formula  symmetry  functional  result
Sr$_{2}$Zn$_{5}$Al  Cmcm, #63  r2SCAN  energy above hull 62 meV/atom; cohesive energy 2.03 eV/atom; states at Fermi level 0.56 per eV per atom; unenhanced Sommerfeld coefficient 10.48 mJ/(mol K²); density 5.01 g/cm³
Nb$_{4}$Mo$_{3}$Cr  P4/mmm, #123  r2SCAN  energy above hull 68 meV/atom; cohesive energy 5.80 eV/atom; states at Fermi level 0.72 per eV per atom; unenhanced Sommerfeld coefficient 13.60 mJ/(mol K²); density 9.07 g/cm³
CaPd$_{5}$Sn$_{3}$  Cmcm, #63  r2SCAN  energy above hull 84 meV/atom; cohesive energy 4.16 eV/atom; states at Fermi level 0.40 per eV per atom; unenhanced Sommerfeld coefficient 8.55 mJ/(mol K²); density 8.22 g/cm³; formation energy with spin-orbit coupling -0.555 eV/atom
Nb$_{2}$IrZn  Pmmm, #47  r2SCAN  energy above hull 73 meV/atom; cohesive energy 5.74 eV/atom; states at Fermi level 0.55 per eV per atom; unenhanced Sommerfeld coefficient 5.20 mJ/(mol K²); density 11.65 g/cm³; formation energy with spin-orbit coupling -0.370 eV/atom
CrRh$_{6}$Pt  P4/mmm, #123  r2SCAN  energy above hull 27 meV/atom; cohesive energy 5.32 eV/atom; states at Fermi level 0.98 per eV per atom; unenhanced Sommerfeld coefficient 18.48 mJ/(mol K²); density 12.97 g/cm³; formation energy with spin-orbit coupling -0.095 eV/atom
CaAl  I4/mmm, #139  r2SCAN  energy above hull 21 meV/atom; cohesive energy 3.11 eV/atom; states at Fermi level 0.52 per eV per atom; unenhanced Sommerfeld coefficient 2.44 mJ/(mol K²); density 2.16 g/cm³
CaPtGeSi  Cmcm  r2SCAN  energy above hull 0.0 meV/atom; cohesive energy 4.94 eV/atom; states at Fermi level 0.35 per eV per atom; unenhanced Sommerfeld coefficient 3.32 mJ/(mol K²); density 7.20 g/cm³; formation energy with spin-orbit coupling -0.859 eV/atom
Zr$_{2}$CoRu$_{5}$B$_{2}$  P4/mbm, #127  r2SCAN  energy above hull 0.0 meV/atom; cohesive energy 6.53 eV/atom; states at Fermi level 0.41 per eV per atom; unenhanced Sommerfeld coefficient 9.6 mJ/(mol K²); density 9.68 g/cm³
SrAl$_{2}$Si$_{2}$  Pnma, #62  r2SCAN  energy above hull 31 meV/atom; cohesive energy 3.99 eV/atom; states at Fermi level 0.06 per eV per atom; unenhanced Sommerfeld coefficient 0.70 mJ/(mol K²); density 2.95 g/cm³
Rb$_{4}$AmO$_{4}$  C2/m, #12  r2SCAN  energy above hull 7 meV/atom; cohesive energy 3.69 eV/atom; states at Fermi level 0.04 per eV per atom; unenhanced Sommerfeld coefficient 0.81 mJ/(mol K²); density 5.51 g/cm³; formation energy with spin-orbit coupling -1.886 eV/atom
Ag$_{4}$Cl$_{3}$F$_{2}$  C2/c, #15  r2SCAN  energy above hull 36 meV/atom; cohesive energy 2.74 eV/atom; states at Fermi level 0.25 per eV per atom; unenhanced Sommerfeld coefficient 5.31 mJ/(mol K²); density 5.15 g/cm³
Sc$_{4}$BBi$_{2}$  I4/mmm, #139  r2SCAN  energy above hull 7 meV/atom; cohesive energy 4.57 eV/atom; states at Fermi level 0.69 per eV per atom; unenhanced Sommerfeld coefficient 11.34 mJ/(mol K²); density 6.31 g/cm³; formation energy with spin-orbit coupling -0.708 eV/atom
Zr$_{2}$PdGa$_{8}$  P4/mmm, #123  r2SCAN  energy above hull 47 meV/atom; cohesive energy 3.93 eV/atom; states at Fermi level 0.27 per eV per atom; unenhanced Sommerfeld coefficient 6.9 mJ/(mol K²); density 7.45 g/cm³
AmCu$_{2}$  P6/mmm, #191  r2SCAN  energy above hull 27 meV/atom; cohesive energy 3.45 eV/atom; states at Fermi level 0.60 per eV per atom; unenhanced Sommerfeld coefficient 4.26 mJ/(mol K²); density 10.62 g/cm³; formation energy with spin-orbit coupling -0.111 eV/atom
SrPdSn$_{2}$Ge  I4mm, #107  r2SCAN  energy above hull 0.0 meV/atom; cohesive energy 3.84 eV/atom; states at Fermi level 0.30 per eV per atom; unenhanced Sommerfeld coefficient 3.55 mJ/(mol K²); density 6.90 g/cm³; formation energy with spin-orbit coupling -0.581 eV/atom
Ca$_{2}$ReN$_{3}$  C2/c, #15  r2SCAN  energy above hull 0.0 meV/atom; cohesive energy 5.30 eV/atom; states at Fermi level 0.10 per eV per atom; unenhanced Sommerfeld coefficient 1.38 mJ/(mol K²); density 6.08 g/cm³; formation energy with spin-orbit coupling -0.942 eV/atom
LaCu2Ga3  P6/mmm  r2SCAN  energy above hull 46 meV/atom; cohesive energy 3.84 eV/atom; states at Fermi level 0.29 per eV per atom; unenhanced Sommerfeld coefficient 4.08 mJ/(mol K²); density 7.61 g/cm³
Zn$_{2}$Ga$_{2}$Sn  I4/mmm, #139  r2SCAN  energy above hull 117 meV/atom; cohesive energy 2.26 eV/atom; states at Fermi level 0.36 per eV per atom; unenhanced Sommerfeld coefficient 4.20 mJ/(mol K²); density 6.89 g/cm³; formation energy with spin-orbit coupling 0.119 eV/atom
Mg$_{2}$Ti$_{2}$Ir$_{3}$  R$\bar{3}$m, #166  r2SCAN  energy above hull 78 meV/atom; cohesive energy 5.57 eV/atom; states at Fermi level 0.56 per eV per atom; unenhanced Sommerfeld coefficient 9.31 mJ/(mol K²); density 10.24 g/cm³; formation energy with spin-orbit coupling -0.684 eV/atom
HfRhAu$_{2}$  Cmcm, #63  r2SCAN  energy above hull 27 meV/atom; cohesive energy 5.27 eV/atom; states at Fermi level 0.42 per eV per atom; unenhanced Sommerfeld coefficient 3.92 mJ/(mol K²); density 16.64 g/cm³; formation energy with spin-orbit coupling -0.634 eV/atom
Gd$_{3}$Pt$_{2}$Si$_{4}$  C2/m, #12  r2SCAN  energy above hull 7 meV/atom; cohesive energy 5.78 eV/atom; states at Fermi level 0.42 per eV per atom; unenhanced Sommerfeld coefficient 8.82 mJ/(mol K²); density 8.93 g/cm³; formation energy with spin-orbit coupling -1.101 eV/atom
Nb$_{5}$Si$_{2}$P  I4/mcm, #140  r2SCAN  energy above hull 49 meV/atom; cohesive energy 6.38 eV/atom; states at Fermi level 0.52 per eV per atom; unenhanced Sommerfeld coefficient 9.84 mJ/(mol K²); density 7.24 g/cm³
SmGa2  P6/mmm  r2SCAN  energy above hull 0.0 meV/atom; states at Fermi level 0.38 per eV per atom; unenhanced Sommerfeld coefficient 2.67 mJ/(mol K²); density 7.39 g/cm³
Li$_{3}$MnPtO$_{6}$  C2, #5  r2SCAN  energy above hull 83 meV/atom; cohesive energy 4.44 eV/atom; states at Fermi level 0.14 per eV per atom; unenhanced Sommerfeld coefficient 3.7 mJ/(mol K²); density 5.77 g/cm³; formation energy with spin-orbit coupling -1.659 eV/atom